Calculated properties

## hexagonal mercury monoxide, free carriers (electrons)
r2SCAN + spin-orbit coupling results
largest ratio of power factor to scattering time at 300 K: 8.8 ×10¹⁰ W/(m K² s)
largest ratio of power factor to scattering time at 600 K: 20 ×10¹⁰ W/(m K² s)
largest ratio of power factor to scattering time at 900 K: 33 ×10¹⁰ W/(m K² s)